Within DFT-r2SCAN, Cu$_3$Zn$_{13}$ in Amm2, orthorhombic is found to have a n(Cu 3d) per atom summed over filled states of 9.8, a barycentre of the filled part of the Cu 3d band referenced to the Fermi energy of -3.43 eV, a n(Zn 3d) per atom summed over filled states of 10 and a barycentre of the filled part of the Zn 3d band referenced to the Fermi energy of -8.01 eV.

LiSn2SbTe4 in P2/m was studied in r2SCAN+rVV10, where its n(Sn 5s) per atom summed over filled states equals 1.9, its barycentre of the filled part of the Sn 5s band referenced to the Fermi energy equals -6.33 eV, its n(Sn 5p) per atom summed over filled states equals 2.0, its n(Sb 5s) per atom summed over filled states equals 1.9, its barycentre of the filled part of the Sb 5s band referenced to the Fermi energy equals -9.30 eV and its n(Sb 5p) per atom summed over filled states equals 2.8.

YTi2Nb in P4/mmm was studied in DFT-r2SCAN, where its n(Y 4d) per atom summed over filled states equals 2.3, its barycentre of the filled part of the Y 4d band referenced to the Fermi energy equals -1.12 eV, its n(Ti 3d) per atom summed over filled states equals 2.8, its barycentre of the filled part of the Ti 3d band referenced to the Fermi energy equals -1.03 eV, its n(Nb 4d) per atom summed over filled states equals 4.5 and its barycentre of the filled part of the Nb 4d band referenced to the Fermi energy equals -1.41 eV.

Within DFT-r2SCAN, Sc$_7$Rh$_2$Bi$_2$ in Imm2, orthorhombic is found to have a n(Bi 6p) per atom summed over filled states of 3.9 and a barycentre of the filled part of the Bi 6p band referenced to the Fermi energy of -3.02 eV.

YNiCu$_2$Ga in Imm2, orthorhombic was studied in DFT-r2SCAN, where its n(Y 4d) per atom summed over filled states equals 2.1, its barycentre of the filled part of the Y 4d band referenced to the Fermi energy equals -2.51 eV, its n(Ni 3d) per atom summed over filled states equals 8.9, its barycentre of the filled part of the Ni 3d band referenced to the Fermi energy equals -1.86 eV, its n(Cu 3d) per atom summed over filled states equals 9.7 and its barycentre of the filled part of the Cu 3d band referenced to the Fermi energy equals -3.30 eV.

Rh$_2$Zn$_2$Ge in P4/mbm, tetragonal was studied in DFT-r2SCAN, where its n(Rh 4d) per atom summed over filled states equals 8.6, its barycentre of the filled part of the Rh 4d band referenced to the Fermi energy equals -2.99 eV, its n(Zn 3d) per atom summed over filled states equals 10, its barycentre of the filled part of the Zn 3d band referenced to the Fermi energy equals -7.43 eV, its n(Ge 4s) per atom summed over filled states equals 1.5 and its barycentre of the filled part of the Ge 4s band referenced to the Fermi energy equals -9.74 eV.

La$_2$Cu$_3$ZnAl$_4$ in P$\bar{4}$m2, tetragonal was studied in DFT-r2SCAN, where its n(Zn 3d) per atom summed over filled states equals 9.9, its barycentre of the filled part of the Zn 3d band referenced to the Fermi energy equals -7.41 eV, its n(Al 3p) per atom summed over filled states equals 2.5 and its barycentre of the filled part of the Al 3p band referenced to the Fermi energy equals -2.43 eV.

Within DFT-r2SCAN, YScAuIn in F$\bar{4}$3m, cubic is found to have a n(Y 4d) per atom summed over filled states of 2.2, a barycentre of the filled part of the Y 4d band referenced to the Fermi energy of -2.52 eV, a n(Sc 3d) per atom summed over filled states of 1.7, a barycentre of the filled part of the Sc 3d band referenced to the Fermi energy of -1.91 eV, a n(Au 5d) per atom summed over filled states of 9.6 and a barycentre of the filled part of the Au 5d band referenced to the Fermi energy of -4.88 eV.

InTaO$_4$ in C2/m, monoclinic was studied in DFT-r2SCAN, where its n(In 5s) per atom summed over filled states equals 0.5, its centroid of the occupied In 5s PDOS (E$_{VBM}$ = 0) equals -4.97 eV, its n(In 5p) per atom summed over filled states equals 0.7, its centroid of the occupied In 5p PDOS (E$_{VBM}$ = 0) equals -3.23 eV, its n(Ta 5d) per atom summed over filled states equals 2.3 and its centroid of the occupied Ta 5d PDOS (E$_{VBM}$ = 0) equals -3.32 eV.

TlCuNpBr$_6$ in P$\bar{3}$1c, trigonal was studied in r2SCAN+U+rVV10, where its n(Tl 6s) per atom summed over filled states equals 2.0, its centroid of the occupied Tl 6s PDOS (E$_{VBM}$ = 0) equals -4.08 eV, its n(Tl 6p) per atom summed over filled states equals 0.8, its n(Cu 3d) per atom summed over filled states equals 9.9, its centroid of the occupied Cu 3d PDOS (E$_{VBM}$ = 0) equals -1.38 eV and its n(Np 6d) per atom summed over filled states equals 2.1.

Within r2SCAN+U, Cu$_2$NiTeO$_6$ in I2$_1$2$_1$2$_1$, orthorhombic is found to have a n(Te 5p) per atom summed over filled states of 1.3, a centroid of the occupied Te 5p PDOS (E$_{VBM}$ = 0) of -6.14 eV, a n(O 2p) per atom summed over filled states of 5.1 and a centroid of the occupied O 2p PDOS (E$_{VBM}$ = 0) of -3.32 eV.

C$_8$H$_8$NO$_9$Pr in P$\bar{1}$, triclinic was studied in r2SCAN+rVV10, where its n(N 2p) per atom summed over filled states equals 3.7, its centroid of the occupied N 2p PDOS (E$_{VBM}$ = 0) equals -6.48 eV, its n(H 1s) per atom summed over filled states equals 0.5, its centroid of the occupied H 1s PDOS (E$_{VBM}$ = 0) equals -6.74 eV, its n(Pr 5d) per atom summed over filled states equals 1.1 and its centroid of the occupied Pr 5d PDOS (E$_{VBM}$ = 0) equals -4.20 eV.

Ti$_6$CBr$_{12}$ in P$\bar{1}$, triclinic was studied in r2SCAN+U+rVV10, where its n(Ti 3d) per atom summed over filled states equals 2.6, its centroid of the occupied Ti 3d PDOS (E$_{VBM}$ = 0) equals -2.27 eV, its n(C 2p) per atom summed over filled states equals 3.5, its centroid of the occupied C 2p PDOS (E$_{VBM}$ = 0) equals -3.21 eV, its n(Br 4p) per atom summed over filled states equals 5.4 and its centroid of the occupied Br 4p PDOS (E$_{VBM}$ = 0) equals -3.50 eV.

Within r2SCAN+rVV10, C$_{16}$H$_{12}$BrNO$_5$S in P$\bar{1}$, triclinic is found to have a n(C 2p) per atom summed over filled states of 2.7, a centroid of the occupied C 2p PDOS (E$_{VBM}$ = 0) of -5.01 eV, a n(H 1s) per atom summed over filled states of 0.7, a centroid of the occupied H 1s PDOS (E$_{VBM}$ = 0) of -5.60 eV, a n(O 2p) per atom summed over filled states of 4.6 and a centroid of the occupied O 2p PDOS (E$_{VBM}$ = 0) of -3.90 eV.

Within r2SCAN+rVV10, Rb$_2$SrMgBi$_2$ in Pmc2$_1$, orthorhombic is found to have a n(Rb 4p) per atom summed over filled states of 6.0, a centroid of the occupied Rb 4p PDOS (E$_{VBM}$ = 0) of -12.55 eV, a n(Bi 6s) per atom summed over filled states of 1.8, a centroid of the occupied Bi 6s PDOS (E$_{VBM}$ = 0) of -9.86 eV, a n(Bi 6p) per atom summed over filled states of 4.8 and a centroid of the occupied Bi 6p PDOS (E$_{VBM}$ = 0) of -1.27 eV.

Within DFT-r2SCAN, Mg$_3$Pd$_4$Zn$_4$ in I4/mmm, tetragonal is found to have a n(Pd 4d) per atom summed over filled states of 9.6, a barycentre of the filled part of the Pd 4d band referenced to the Fermi energy of -3.23 eV, a n(Zn 3d) per atom summed over filled states of 10 and a barycentre of the filled part of the Zn 3d band referenced to the Fermi energy of -7.51 eV.